BiCd2SbO6 [R3] by r2SCAN meta-GGA => isochoric molar heat capacity at 50 K 50 J/(mol K), isochoric molar heat capacity at 100 K 104 J/(mol K), isochoric molar heat capacity at 200 K 172 J/(mol K), isochoric molar heat capacity at 298 K 205 J/(mol K), isochoric molar heat capacity at 600 K 236 J/(mol K), isochoric molar heat capacity at 1000 K 245 J/(mol K)
Ba2YSe3 [C2/m, no. 12] by r2SCAN+rVV10 => isochoric molar heat capacity at 50 K 67.2 J/(mol K), isochoric molar heat capacity at 100 K 118.2 J/(mol K), isochoric molar heat capacity at 200 K 140.4 J/(mol K), isochoric molar heat capacity at 298 K 145.2 J/(mol K), isochoric molar heat capacity at 600 K 148.8 J/(mol K), isochoric molar heat capacity at 1000 K 149.4 J/(mol K)
Sr2CuO2I2 [I4/mmm] by r2SCAN+rVV10 => isochoric molar heat capacity at 50 K 56.0 J/(mol K), isochoric molar heat capacity at 100 K 105.7 J/(mol K), isochoric molar heat capacity at 200 K 146.3 J/(mol K), isochoric molar heat capacity at 298 K 160.3 J/(mol K), isochoric molar heat capacity at 600 K 170.8 J/(mol K), isochoric molar heat capacity at 1000 K 172.9 J/(mol K)
Sr2ZnBiAs [P21/m, no. 11] by r2SCAN+rVV10 => isochoric molar heat capacity at 50 K 63.5 J/(mol K), isochoric molar heat capacity at 100 K 99.5 J/(mol K), isochoric molar heat capacity at 200 K 117.0 J/(mol K), isochoric molar heat capacity at 298 K 121.0 J/(mol K), isochoric molar heat capacity at 600 K 124.0 J/(mol K), isochoric molar heat capacity at 1000 K 124.5 J/(mol K)
In2Ti2O7 [C2/m] by r2SCAN meta-GGA => isochoric molar heat capacity at 50 K 33 J/(mol K), isochoric molar heat capacity at 100 K 89 J/(mol K), isochoric molar heat capacity at 200 K 166 J/(mol K), isochoric molar heat capacity at 298 K 208 J/(mol K), isochoric molar heat capacity at 600 K 253 J/(mol K), isochoric molar heat capacity at 1000 K 266 J/(mol K)
Cd2OSe [Cmc21, no. 36] by r2SCAN meta-GGA => isochoric molar heat capacity at 50 K 39.2 J/(mol K), isochoric molar heat capacity at 100 K 64.0 J/(mol K), isochoric molar heat capacity at 200 K 84.0 J/(mol K), isochoric molar heat capacity at 298 K 91.6 J/(mol K), isochoric molar heat capacity at 600 K 97.6 J/(mol K), isochoric molar heat capacity at 1000 K 98.8 J/(mol K)
Na2Mg2RuH8 [Pbam] by r2SCAN meta-GGA => isochoric molar heat capacity at 50 K 30 J/(mol K), isochoric molar heat capacity at 100 K 78 J/(mol K), isochoric molar heat capacity at 200 K 135 J/(mol K), isochoric molar heat capacity at 298 K 176 J/(mol K), isochoric molar heat capacity at 600 K 247 J/(mol K), isochoric molar heat capacity at 1000 K 287 J/(mol K)
Sr2H3I [P-3m1, no. 164] by r2SCAN meta-GGA => isochoric molar heat capacity at 50 K 43.2 J/(mol K), isochoric molar heat capacity at 100 K 64.8 J/(mol K), isochoric molar heat capacity at 200 K 83.4 J/(mol K), isochoric molar heat capacity at 298 K 100.2 J/(mol K), isochoric molar heat capacity at 600 K 130.2 J/(mol K), isochoric molar heat capacity at 1000 K 141.6 J/(mol K)